LaAg7Ga5 [Imm2] | DFT (r2SCAN) | L* value 87 | redness (a*) 1 | colour coordinate b* 3 | colour coordinate C* (CIELAB) 4
PrRhIn5 [P4/mmm] | DFT (r2SCAN) (remark: metallic, and in good metals electrons carry most of the heat) | B/G ratio 1.77 | longitudinal speed of sound 4.02 km/s | transverse sound velocity 2.28 km/s | average acoustic velocity 2.54 km/s | Debye temperature (ΘD) 263 K | minimum lattice contribution to the thermal conductivity 0.58 W m-1 K-1
Ba5SrNd2Fe4O15 [Cc] | r2SCAN+U+rVV10 | D_calc 6.11 g/cm3 | E_compound − E_competing phases -15 meV atom⁻¹
SrPt2Au3 [P6/mmm] | DFT (r2SCAN) | reflectivity at 450 nm 50 % | reflectivity at 550 nm 52 % | reflectivity at 633 nm 55 % | reflectivity at 650 nm 57 %
ScSe3 [Cmcm] | r2SCAN+rVV10 (remark: metallic, and in good metals electrons carry most of the heat) | B/G ratio 1.92 | longitudinal speed of sound 4.28 km/s | transverse sound velocity 2.37 km/s | average acoustic velocity 2.64 km/s | Debye temperature (ΘD) 285 K | minimum lattice contribution to the thermal conductivity 0.66 W m-1 K-1
CoFeSe2 [P-4m2], temperature: 300 | Boltzmann equation in r2SCAN (remark: without scattering by spins) | BTE-calculated mean phonon thermal conductivity κph at 300 K using the r²SCAN functional 16.31 W m-1 K-1 | worst-direction phonon thermal conductivity kph at 300 K (Boltzmann transport, r2SCAN) 15.40 W m-1 K-1 | ratio of maximum to minimum directional lattice thermal conductivity at 300 K from the Boltzmann transport equation with the r2SCAN functional 1.09
ZnGa3ON3 [P1], silicon incorporated on the gallium sublattice, site 1a at 0.16 0.83 0.75, in equilibrium with the phases into which the crystal would decompose | r2SCAN with HSE06 band edges (remark: further charges may be stable) | charge-state +1 formation energy (EF at the VB maximum) -1.42 eV | charge-state 0 formation energy (EF at the VB maximum) 1.16 eV
SrAl [Cmcm] | DFT (r2SCAN) | imaginary part of the interband dielectric function at 3 eV 6.4 | imaginary part of the interband dielectric function at 5 eV 4.0